## Be2CdZn2S5 (space group R3m), +3% biaxial strain in the (11-20) plane, other dimensions held
MACE-MPA-0 (machine-learned potential) results
energy relative to the unstrained cell: 17.39 meV/atom
mean in-plane stress, positive in tension: 4.560 GPa

## Al$_{2}$PtSr (space group #63)
DFT (r2SCAN) results
mean Bader charge (Sr): 1.35 e
mean Bader charge (Pt): -3.84 e
mean Bader charge (Al): 1.25 e

## NbIr (101) (P4/mmm)/CaMgC$_{2}$O$_{6}$ (10$\bar{1}$1) (R$\bar{3}$) junction
r2SCAN+rVV10 results
remark: this method failed a lab check: work of separation
work of separation: 0.83 J/m²

## SbOF$_{3}$ (space group #2)
r2SCAN+rVV10 and r2SCAN results
strongest infrared line: 829 cm-1
strongest infrared line's intensity: 225 km/mol
total infrared intensity: 1446 km/mol
highest polar longitudinal frequency: 881 cm-1

## Ca2Ag4Zn3In (space group P-4m2)
DFT (r2SCAN) results
plasma frequency: 5.52 eV
rms Fermi velocity: 7.84 ×10⁵ m/s
resistivity times mean free path: 13.6 ×10⁻¹⁶ Ω m²
lowest plasma frequency: 3.57 eV
highest plasma frequency: 6.27 eV
resistivity times mean free path along best axis: 10.6 ×10⁻¹⁶ Ω m²

## CuNb$_{2}$ (space group #69)
DFT (r2SCAN) results
nearest neighbours (Nb–Cu): 2.70 Å

## PbMg$_{2}$As$_{2}$ (space group #164), temperature: 300
Boltzmann equation in PBEsol results
mean lattice thermal conductivity at 300 K by the Boltzmann equation in PBEsol: 1.41 W/(m K)
lattice thermal conductivity in its worst direction at 300 K by the Boltzmann equation in PBEsol: 1.32 W/(m K)
ratio of the best direction's lattice thermal conductivity to the worst's at 300 K by the Boltzmann equation in PBEsol: 1.11
mean width of the phonons, as a share of their frequency, at 300 K by the Boltzmann equation in PBEsol: 3.70 %
share of the lattice thermal conductivity that is tunnelling between modes at 300 K by the Boltzmann equation in PBEsol: 6.00 %

## AuNi$_{2}$Ta (space group #119)
DFT (r2SCAN) results
mean Bader charge (Ta): 1.45 e
mean Bader charge (Ni): -0.24 e
mean Bader charge (Au): -0.97 e

## PdAg$_{3}$F$_{8}$ (space group #21)
DFT (r2SCAN) results
magnetisation: 0.056 T
spin polarisation at Fermi level: -85 %

## amorphous Al2SiO5, interstitial N, mean over sites
hybrid DFT (HSE06) results
remark: this method missed its lab check; a learned potential made the glass; HSE06 spreads holes too much in silica; only 1 of 6 sites gave a value
vertical level above valence band (charge -2 to -1): 1.02 eV
vertical level below conduction band (charge -2 to -1): 4.75 eV

## CdHg$_{2}$Ti (space group #123)
DFT (r2SCAN) results
remark: metallic, and in good metals electrons carry most of the heat
bulk over shear modulus: 2.61
longitudinal sound speed: 3.19 km/s
transverse sound speed: 1.61 km/s
mean sound speed: 1.80 km/s
Debye temperature: 197 K
minimum lattice thermal conductivity: 0.48 W/(m K)

## BiNiBaO$_{6}$ (space group #149)
DFT (PBEsol) results
volume: 15.2 Å³/atom

## TlTi$_{2}$C MAX phase
DFT (r2SCAN) results
band centre from the Fermi level (filled shells, C 2p): -3.53 eV

## Fe$_{4}$Mn$_{2}$Ge$_{2}$C (space group #69)
DFT (r2SCAN) results
log moment slope with log volume: 0.88
hydrostatic bulk modulus: 138 GPa

## RbC3O3 (space group C2/m)
DFT (r2SCAN) results
electron Frohlich coupling: 6.10
mean longitudinal polar phonon: 24 meV

## HfTiNb2 (space group F-43m)
DFT (r2SCAN) results
magnetisation: 0.23 T
spin polarisation at Fermi level: 32 %